First-principles data

With AMSET without the carriers' screening of phonons (r²SCAN's bands fitted to HSE06's, with spin-orbit coupling), we obtain for BePo (space group P6₃mc, no. 186) (temperature: 900, bands: hse06, carriers: electrons, doping: 19) a μn at 900 K from AMSET of 72 cm2/V·s, a second-best-axis μn at 900 K computed with AMSET of 69 cm2/V·s, a relative contribution of polar optical phonons to electron scattering in the pure crystal at 900 K of 67 %, a Fröhlich scattering rate for electrons in the pristine material at 900 K of 42.1 per ps, a μe (n = 10¹⁹ cm⁻³, 900 K, AMSET) of 49 cm2/V·s and a σ (AMSET, ne = 10¹⁹ cm⁻³, T = 900 K) of 78 S/cm.